## CoFe₂Se₄ in C2/m
HSE06 results
remark: doubtful
unit-cell volume: 256.9 Å³
number of formula units Z: 2
volume per atom: 18.35 Å³

## Ga₄Se₂Te₃S in P1
r²SCAN results
unit cell volume: 284.5 Å³
number of atoms in the cell: 10

## Sr₄GaSn₃ in Pmm2
r²SCAN results
volume of the conventional unit cell (Z = 1): 272.1 Å³
volume per atom: 34.01 Å³

## Au2S in Pn-3m
r²SCAN results
unit cell volume: 146.9 Å³
number of formula units Z: 2